Computed values

monoclinic Cu3O2AsF6 (space group C2/m) | r2SCAN+U+rVV10 | E_above_hull: 216 meV per atom | density of states at the Fermi energy: 0.05 per eV per atom | unenhanced Sommerfeld coefficient γ: 1.4 mJ/(mol K²) | volumetric mass density: 4.33 g/cm^3